Simulation summary

Calculations on MgY2Ni4Ge3 (space group P-4m2) with r²SCAN yield a unit-cell volume of 161.3 Å³ and a number of atoms in the cell of 10.